{"compound": "Ba3Sc2ZrS9", "space_group": "P-3m1", "method": "AM05", "remark": "doubtful: it includes the strain energy of another functional's geometry", "E_f [eV/atom]": -1.68}